Simulation summary

compound	space group	functional	result
InGa3PAs3	Pmm2, #25	PET-OMAD-S+D3(BJ) (machine-learned potential)	unit cell volume (8 atoms) 181.0 Å³
ordered Ba0.5Ca0.5Zn2	Immm, #71	r²SCAN	volume of the unit cell 299.0 Å³; number of atoms in the cell 12
WAs2	C2/m, #12	HSE06	conventional cell volume (12 atoms) 200.2 Å³
Sr2Pd4As3Sb	P-4m2	N12	volume of the unit cell 200.8 Å³; number of atoms in the cell 10